r²SCAN run on CeYS2F2 (space group P4mm, no. 99) finished: magnetic moment per atom = 0.17 Bohr magnetons per atom